DFT results

We ran r2SCAN on ScZr$_{8}$ (space group #139) and found that its formation energy is 0.07 eV/atom. We ran r2SCAN+rVV10 and r2SCAN on Sr$_{2}$ZnAs$_{2}$ (space group #36) and found that its strongest infrared line is 169 cm-1, its strongest infrared line's intensity is 288 km/mol, its total infrared intensity is 1262 km/mol and its highest polar longitudinal frequency is 223 cm-1. We ran HSE06 with spin–orbit coupling on kawazulite (Bi$_{2}$Te$_{2}$Se) and found that its electron mass in the lightest direction is 0.11 m_e, its electron mass in the heaviest direction is 1.5 m_e, its electron density of states mass is 0.28 m_e, its effective density of conduction states at 300 K is 3.8e+18 per cm³, its hole mass is 0.27 m_e and its hole mass in the lightest direction is 0.21 m_e. We ran r2SCAN with HSE06 band edges on the HfRh–SiGe(100) interface (remark: this method failed its lab check) and found that its electron barrier is 0.65 eV and its hole barrier is 0.38 eV. When LiBaCeCl$_{6}$ (space group #163) is calculated with r2SCAN+U, the nearest neighbours (Li–Cl) is 2.61 Å, the nearest neighbours (Ce–Cl) is 2.77 Å and the nearest neighbours (Ba–Cl) is 3.09 Å. We ran PBEsol on Zr3SiO (space group Cmcm) and found that its formation energy is -1.62 eV/atom. We ran r2SCAN+rVV10 on Se$_{73}$Ge$_{16}$As$_{11}$ glass (remark: a learned potential made the glass) and found that its harmonic heat capacity (500 K) is 0.315 J/(g K) and its harmonic heat capacity (600 K) is 0.317 J/(g K). When the Y$_{\mathrm{Zr}}$–Y$_{\mathrm{Zr}}$ center in monoclinic ZrO$_{2}$ (space group #14) is calculated with r2SCAN, the lowest energy found relative to the nearest pair (charge -2, 4.56 Å apart) is -0.04 eV. When NbCo$_{5}$ (space group #65) is calculated with r2SCAN, the resistivity times mean free path along worst axis is 24.8 ×10⁻¹⁶ Ω m² and the spin polarisation of current is -4 %. When Bi2CuMnSe5 (space group Cmc21) is calculated with HSE06, the computed band gap is 0.00 eV. We ran PBEsol on RbBaHgBi (space group #216) and found that its computed smallest direct gap is 0.973 eV. When Y$_{3}$Sc$_{2}$Al$_{3}$O$_{12}$ garnet is calculated with r2SCAN, the bulk modulus is 171 GPa. We ran r2SCAN+rVV10 on SnO$_{2}$-In$_{2}$O$_{3}$-WO$_{3}$ glass (24.2 mol% In$_{2}$O$_{3}$ and 7.5 mol% WO$_{3}$, balance SnO$_{2}$) (remark: a learned potential made the glass) and found that its mean Born charge (In) is 3.42 e, its mean Born charge (O) is -2.09 e, its mean Born charge (Sn) is 4.05 e and its mean Born charge (W) is 5.44 e. We ran r2SCAN on CaLaMgTaO$_{6}$ (space group #7) and found that its electron Frohlich coupling is 4.29, its electron polaron binding is 322 meV and its mean longitudinal polar phonon is 70 meV. We ran SOGGA on CdHg$_{5}$S$_{4}$Te$_{2}$ (space group #156) (uniaxial strain ε = +3% along [11-20]) and found that its lowest optical phonon at the zone centre (negative if imaginary) is 14.16 cm⁻¹. When a random alloy of BaZr0.381Sn0.619O3 (space group Pm-3m) is calculated with r2SCAN, the mixing energy is -14.8 meV/atom, the interaction parameter is -0.313 eV per shared site, the density is 6.78 g/cm³ and the volume above Vegard's law is 0.0 %. When Hf2ZrIr6Pt3 (space group C2/m) (+1.5% biaxial strain in the (001) plane, other dimensions held) is calculated with r2SCAN, the density of states within about 0.4 eV of the Fermi level is 0.504 states/eV per atom, the energy relative to the unstrained cell is 14.51 meV/atom and the mean in-plane stress, positive in tension is 9.533 GPa. We ran r2SCAN+rVV10 on C$_{8}$H$_{24}$Cl$_{4}$N$_{2}$Pb (space group #36) and found that its vibrational free energy (50 K) is 232 meV/atom, its vibrational free energy (100 K) is 230 meV/atom, its vibrational free energy (200 K) is 221 meV/atom, its vibrational free energy (298 K) is 209 meV/atom, its vibrational free energy (600 K) is 153 meV/atom and its vibrational free energy (1000 K) is 44 meV/atom. We ran r2SCAN shifted to the HSE06 gap on NaLiMgF$_{4}$ (space group #74) and found that its refractive index at 589 nm (along a) is 1.33, its refractive index at 589 nm (along b) is 1.34 and its refractive index at 589 nm (along c) is 1.34. When C$_{30}$H$_{24}$N$_{4}$O$_{2}$ (space group #1) is calculated with r2SCAN+rVV10, the volume is 9.5 Å³/atom. We ran HSE06 with spin–orbit coupling on holes in Cs$_{2}$In$_{3}$ (space group #139) and found that its highest power factor over relaxation time (with a coefficient of at least 100 microvolt per K, 900 K) is 15 ×10¹⁰ W/(m K² s). When a Na$_{2}$MgIn$_{7}$(100) slab (space group #115) is calculated with r2SCAN, the surface energy is 0.54 J/m2. We ran derived from HSE06 and from an estimate of the branch point (r2SCAN+rVV10) on Cd4OS3 (space group I-42m) and found that its shifted height of the branch point above the conduction-band bottom is 0.21 eV. We ran r2SCAN on Ca$_{3}$AuZn$_{8}$ (space group #160) and found that its electrons per atom (filled shells, Au 5d) is 9.8, its band centre from the Fermi level (filled shells, Au 5d) is -4.51 eV, its electrons per atom (filled shells, Zn 3d) is 10 and its band centre from the Fermi level (filled shells, Zn 3d) is -7.56 eV.